the Ni2Si/Ge(001) interface was studied in r2SCAN with HSE06 band edges, where its electron barrier equals 0.63 eV and its hole barrier equals 0.02 eV. Within r2SCAN+rVV10 with HSE06 band edges, a B2 YAg(110)/tetragonal GeO2(110) stack (remark: this method failed a lab check: a barrier's change between two metals on one substrate) is found to have an electron barrier of 0.23 eV and a hole barrier of 3.52 eV. Within r2SCAN+rVV10 with HSE06 band edges, Fm-3m Pt(111) on R-3 ZnPdF6(01-12) (remark: this method failed a lab check: a barrier's change between two metals on one substrate) is found to have an electron barrier of 0.652 eV and a hole barrier of 3.25 eV. Within r2SCAN+rVV10 with HSE06 band edges, Co(0001) on AlN(11−20) is found to have an electron barrier of 2.97 eV. an orthorhombic Ru5Si3(010)/tetragonal Cu2HgGeS4(110) stack was studied in r2SCAN+rVV10 with HSE06 band edges (remark: this method failed a lab check: a barrier's change between two metals on one substrate), where its electron barrier equals 0.384 eV and its hole barrier equals 0.700 eV. InGaSb2 covered by La0.6Al0.4O1.5 was studied in r2SCAN with hybrid band edges (remark: a learned potential made the glass; this method failed its lab check), where its electron barrier equals 2.95 eV and its hole barrier equals 2.897 eV. the Sb/Si(001) interface was studied in r2SCAN with HSE06 band edges, where its electron barrier equals 0.231 eV and its hole barrier equals 0.888 eV. Measurements on Sb on Si find a Schottky barrier for electrons of 0.3 eV (100 to 200 K, n-type, polycrystalline contact, (111) and (100) faces, C-V) and a Schottky barrier for holes of 0.6 eV (single crystal, (111) face, p-type Si, Sb thickness in monolayer regime, synchrotron core-level spectroscopy). Within r2SCAN+rVV10 with HSE06 band edges, a bcc Mo(110)/β-Lu2Si2O7(110) stack (remark: this method failed a lab check: a barrier's change between two metals on one substrate) is found to have an electron barrier of 1.85 eV and a hole barrier of 4.87 eV.